Calculated properties

Q: What does r2SCAN+rVV10 give for K5(CN2)2(N3) (space group I4/mmm)?
A: The cell volume per atom is 18 Å^3/atom.

Task: estimate the PBEsol result for RhCuAl2 (space group Fm-3m).
Answer: bulk elastic modulus 171 GPa

Q: What does r2SCAN give for Ca2BN2(N3) (space group C2/m)?
A: The theoretical bandgap energy is 2.8 eV.

Q: What does PBEsol give for WMo5Pt2 (space group P-4m2)?
A: The elastic constant C33 is 547.7 GPa, the elastic constant C44 is 61.37 GPa, the Voigt-Reuss-Hill Poisson ratio ν_VRH is 0.349, the polycrystalline longitudinal sound velocity is 5.465 km s⁻¹, the isotropic aggregate V_S is 2.632 km s⁻¹ and the Debye temperature derived from elastic moduli is 355.1 K.

Q: What does r2SCAN give for Li10Sc3TeBr17 (space group I4/mcm)?
A: The enthalpy of formation is -1.7 eV/atom.

Task: estimate the isotropic Eliashberg theory in PBEsol result for LaPd2Ga3 (space group P6/mmm).
Answer: isotropic Migdal–Eliashberg critical temperature 1.2 K

Task: estimate the r2SCAN result for CaAgSn (space group Pnma).
Answer: density ρ 6.00 g cm⁻³, energy above the convex hull of competing phases 24 meV atom⁻¹, cohesive energy (E_coh) 3.28 eV/atom and electronic density of states at the Fermi level N(E_F) 0.42 per eV per atom

Q: What does PBE give for half-Heusler TiCoSn?
A: The net magnetic moment μ is 0.3 μB per atom.
Experiment gives it a saturation moment per atom of 0.119 μB (C1_b half-Heusler).

Task: estimate the PBE result for rocksalt zirconium nitride.
Answer: DOS near E_F (about ±0.2 eV) 0.335 states/eV per atom and Fermi-surface average of v_F 10.19 10⁵ m/s

Task: estimate the diffusion Monte Carlo on cohesion (with LDA's fixed nodes) result for monoclinic arsenic triselenide (space group P21/c).
Answer: diffusion Monte Carlo cohesive energy 2.83 eV/atom
In the lab, As2Se3 (phase not stated) shows a cohesive energy of 2.93 eV per atom (heats of formation).

Task: estimate the GW (G₀W₀@PBE) result for cubic BAs (space group F-43m) (at 3 GPa).
Answer: theoretical bandgap energy 1.8 eV
Experimentally, BAs (zincblende, F-43m) at ambient pressure has a band gap of 1.82 eV.

Task: estimate the r2SCAN+U result for Mn2FeWO6 (space group P1).
Answer: theoretical direct gap E_g^dir 1.69 eV

Task: estimate the r2SCAN result for CsAlSe2 (space group C2/c).
Answer: density ρ 3.79 g cm⁻³, energy above the convex hull of competing phases -109 meV atom⁻¹ and cohesive energy (E_coh) 3.73 eV/atom

Task: estimate the r2SCAN result for alpha-lead dioxide (space group Pbcn).
Answer: density ρ 9.66 g cm⁻³, energy above the convex hull of competing phases -44 meV atom⁻¹, cohesive energy (E_coh) 3.80 eV/atom and electronic density of states at the Fermi level N(E_F) 0.02 per eV per atom
In the lab, PbO2 (Pbcn) shows a density of 9.8 g/cm³ (α, columbite, X-ray density). In the lab, PbO2 (P42/mnm) shows a cohesive energy of 970.7 kJ/mol (298 K).

Task: estimate the r2SCAN+rVV10 result for CaPdCl6 (space group R3).
Answer: enthalpy of formation -1.4 eV/atom

Task: estimate the PBE+D3(BJ) result for a 2D form of 6R-tantalum disulfide (3 layers thick).
Answer: energy of cleavage 0.6 J/m^2